DFT results

monoclinic SrCaLi₂HfSe₅ (space group #8) | BEEF-vdW | unit cell volume 483.0 Å³ | number of formula units Z 2
rhombohedral TiCuNi₄ (space group #160) | GGA-PBEsol | unit cell volume (hexagonal axes) 206.9 Å³ | number of atoms in the cell 18
orthorhombic TaSi (space group #62) | SevenNet-0 (machine-learned potential) | unit cell volume (8 atoms) 123.0 Å³ | volume per atom 15.38 Å³
UIrSb (space group F-43m) | BEEF-vdW | unit cell volume (12 atoms) 289.8 Å³